First-principles data

BaHfP2O8 in P-3m1
functional: r2SCAN
theoretical direct band gap: 5.253 eV

NaAg₃Cl₂I₂ in No. 5
functional: DD-RSH-CAM+SOC
theoretical direct band gap: 4.111 eV